Simulation summary

Formula, Space group, System, Functional, Remark, Cleavage energy [J/m2]
SbGaSe2Te, R3m, "freestanding sheet, 1-layer-thick film", PBE+D3(BJ), -, 0.48
Bi2Te2Se, R-3m, "freestanding sheet, 2 monolayers", SevenNet-l3i5+D3(BJ) (machine-learned potential), -, 0.41
BiSb3Se3Te3, Cm, "freestanding sheet, 1-layer-thick film", PET-OMAD-S+D3(BJ) (machine-learned potential), -, 0.71
BP, Fmm2, "freestanding sheet, 1-layer-thick film", DFT (LDA), -, 0.15
4H-PbI2, -, "freestanding sheet, 2 monolayers", PBE+D3(BJ), -, 0.20
GeCrTe3, R-3, "freestanding sheet, 1-layer-thick film", PBE+D3(BJ), -, 0.44
CuNi2I6, C2/m, "freestanding sheet, 1-layer-thick film", r2SCAN+rVV10, not the ground state; doubtful: it includes the strain energy of another functional's geometry, 0.24
MoReS4, Cm, "sheet, 1 layer", PBE+D3(BJ), -, 0.58
PtS2, P-3m1, "sheet, 4 layers", PBE+D3(BJ), -, 0.61
3R-ZnIn2S4, -, "freestanding sheet, 1-layer-thick film", PBE+D3(BJ), -, 0.57
Bi2Sb2S3Te2Se, Cm, "sheet, 2 layers", PBE+D3(BJ), -, 0.48
Bi2Sb2Se3Te3, Cm, "freestanding sheet, 2 monolayers", SevenNet-l3i5+D3(BJ) (machine-learned potential), -, 0.44
B4N3P, R-3m, "freestanding sheet, 1-layer-thick film", DFT (LDA), -, 0.18
VS2, P-3m1, "freestanding sheet, 2 monolayers", DFT (LDA), -, 0.32
BiSbSeTe2, R3m, "sheet, 2 layers", PET-OMAD-S+D3(BJ) (machine-learned potential), -, 0.71
bulk Janus 3R-MoSSe, -, "freestanding sheet, 2 monolayers", PBE+D3(BJ), -, 0.61
Pb2SnO3, P2_1/m, "freestanding sheet, 1-layer-thick film", rev-vdW-DF2, -, 0.32
W2MoS5Se, Cm, "freestanding sheet, 2 monolayers", PET-OMat-S+D3(BJ) (machine-learned potential), -, 0.53
MoSeTe, R3m, "freestanding sheet, 3 monolayers", PET-OMAD-S+D3(BJ) (machine-learned potential), -, 1.04
PbO, P4/nmm, "sheet, 4 layers", DFT (LDA), -, 0.33
1T-SnSe2, P-3m1, "freestanding sheet, 4 monolayers", PBE+D3(BJ), -, 0.37
4H-CdI2, P63mc, "sheet, 2 layers", PET-OMat-S+D3(BJ) (machine-learned potential), -, 0.22
Mg2ZnCl6, C2/m, "freestanding sheet, 2 monolayers", DFT (LDA), -, 0.15
MoPI, P6_3mc, "freestanding sheet, 2 monolayers", r2SCAN+D3(BJ), -, 1.04